[r2SCAN] Zr5Al3N (P63/mcm, #193), interstitial beryllium: Δμ_tot of the cell upon incorporation of a single Be atom = 0.00 μ_B